At the r²SCAN+U level, Ra<sub>2</sub>CrF<sub>6</sub> (radium chromium fluoride) (space group Cmce) shows a V<sub>zz</sub>(Ra) of 10.2 ×10²¹ V/m², an electric field gradient asymmetry η at the radium nucleus of 0.40, a V<sub>zz</sub>(Cr) of -2.10 ×10²¹ V/m², an electric field gradient asymmetry η at the chromium nucleus of 0.46, a Cr NQCC (absolute value) of 7.62 MHz and a highest Cr NQR frequency of 3.94 MHz.
According to r2SCAN, TiCoSi (space group P21/m) has a mean Bader atomic volume of titanium of 9.8 Å³, a mean Bader atomic volume of cobalt of 13.4 Å³ and a mean Bader atomic volume of silicon of 15.4 Å³.
At the r2SCAN level, MgTiN2 (space group Pnma) shows a hole effective mass along the b axis of 0.22 m_0, an effective mass of holes in the c direction of 0.68 m_0 and a m<sub>h</sub>* (∥ a) of 0.84 m_0.
At the r2SCAN level, the Sc-Zr-Ni compound ScZrNi (space group Cm) shows a Sc 3d projected DOS at the Fermi level (states/eV per Sc atom) of 0.61, a Zr 4d projected DOS at the Fermi level (states/eV per Zr atom) of 0.96 and a Ni 3d projected DOS at the Fermi level (states/eV per Ni atom) of 0.35.